ReB$_{3}$ (P-6m2), compare: mixture
functional: BEEF-vdW
BEEF-vdW formation energy: -0.285 eV per atom
formation energy uncertainty from the BEEF-vdW ensemble: 0.069 eV per atom
spread in the energy relative to the mixture of competing phases: 16 meV atom⁻¹
fraction of ensemble samples in which its formation from the competing phases is energetically favourable: 2 %